formula, space group, case, functional, result
Sr₂AuAs₂, C2/m, -, r²SCAN+rVV10, As–As nearest-neighbor distance 2.49 angstrom; first-neighbor distance r(Au–As) 2.56 angstrom; first-neighbor distance r(Sr–As) 3.10 angstrom
Co₄InS₈, F4̄3m, -, r2SCAN meta-GGA, local magnetic moment on Co 0.10 Bohr magnetons
ordered Si₀.₅Ge₀.₁₂₅Sn₀.₃₇₅, R3m, "(0001) biaxial strain, ε = -1%", TM, electronic DOS in a window of about ±0.2 eV centered on the Fermi energy 0.197 states/eV per atom
neodymium lithium tetraphosphate (LiNdP₄O₁₂), C2/c, -, r2SCAN meta-GGA, elastic modulus c44 38.9 GPa; elastic modulus c55 31.4 GPa; elastic modulus c66 26.1 GPa; elastic modulus c15 9.3 GPa; elastic modulus c25 4.7 GPa; elastic modulus c35 16.7 GPa
Sb₅Se, Imm2, -, r²SCAN+rVV10, DOS at EF with SOC 0.49 per eV per atom
YAgO, Cmce, -, r2SCAN meta-GGA, V/N 18.4 Å3/atom
ScFeB₄, Pbam, "neutral Sc monovacancy (V_Sc), Sc-rich regime", r2SCAN meta-GGA, unrelaxed defect formation energy 5.18 eV; ΔM_tot 0.0 Bohr magnetons
MnTe2, Fd-3m, (100) surface, r2SCAN meta-GGA, surface formation energy 0.34 J/m²
Fr2TlGaCl6, Fm-3m, -, r²SCAN+rVV10, highest NQR transition frequency for Cl 13.5 MHz
La₆Al₃Ga₂Ge, C2, -, SCAN, electronic DOS in a window of about ±0.4 eV centered on the Fermi energy 0.906 states/eV per atom
elpasolite Cs₂KYbF₆, -, -, r2SCAN meta-GGA, main component Vzz of the EFG tensor at Cs 0.069 ×10²¹ V/m²; cesium electric field gradient (EFG) asymmetry parameter 0.00; Cs NQCC (absolute value) 0.0057 MHz; highest NQR transition frequency for Cs 0.0012 MHz; main component Vzz of the EFG tensor at K -0.124 ×10²¹ V/m²; potassium electric field gradient (EFG) asymmetry parameter 0.00
Sr2PtSnO6, P21/c, -, r²SCAN+SOC, spin-orbit-induced spin splitting in the valence band 0.00 meV; spin-splitting coefficient αVB 0.00 eV Å; conduction-band spin splitting 0.00 meV; coefficient α of the linear-in-k spin splitting in the conduction band 0.00 eV Å